[r2SCAN] EuC₂ (space group C2/c, #15): europium electric field gradient (Vzz) = 7.33 ×10²¹ V/m², ηQ(Eu) = 0.36, Eu NQCC (absolute value) = 160 MHz, highest-frequency Eu NQR line = 46.9 MHz, carbon electric field gradient (Vzz) = -6.65 ×10²¹ V/m², ηQ(C) = 0.03